DFT results

## trigonal Ru2PtAg [P3m1, no. 156]
PET-MAD-S 1.6 (machine-learned potential) results
cell volume (12 atoms): 178.2 Å³
volume per atom: 14.85 Å³

## HfMoAs [P-62m]
PET-OMat-S (machine-learned potential) results
unit cell volume: 152.9 Å³
number of formula units Z: 3

## tetragonal PdRh2 [I4/mmm, no. 139]
PET-OMat-S (machine-learned potential) results
cell volume: 86.84 Å³
number of formula units Z: 2

## Zn4GeSiO8 [I-4]
MACE-MPA-0+D3(BJ) (machine-learned potential) results
conventional cell volume: 335.7 Å³
number of atoms in the cell: 28
volume per atom: 11.99 Å³

## cubic Cu3Cd2Mn3Tc8O24 [Pm-3, no. 200]
r2SCAN+U results
unit cell volume: 432.4 Å³
number of atoms in the cell: 40

## trigonal Zn3CoO4 [P3m1, no. 156]
r2SCANh results
unit-cell volume (Z = 1): 94.00 Å³

## monoclinic SrPdO3 [C2/m, no. 12]
vdW-DF results
cell volume V: 288.7 Å³
number of atoms in the cell: 20
volume per atom: 14.44 Å³

## cubic SrSnBr6 [Fm-3m, no. 225]
SevenNet-0 (machine-learned potential) results
unit cell volume: 1522 Å³
number of formula units Z: 4
volume per atom: 47.55 Å³

## CsBaBi [P4/nmm]
r2SCAN+rVV10 results
unit cell volume: 322.6 Å³
number of formula units Z: 2

## Rb2CdO2 [I4/mmm]
r²SCAN results
conventional cell volume: 244.6 Å³
number of formula units Z: 2

## tetragonal ThCoC [P4_2/mmc, no. 131]
r²SCAN results
volume of the unit cell (6 atoms): 99.60 Å³

## orthorhombic Sr2GaSi3 [Pmm2, no. 25]
HISS+SOC results
unit cell volume (Z = 1): 138.1 Å³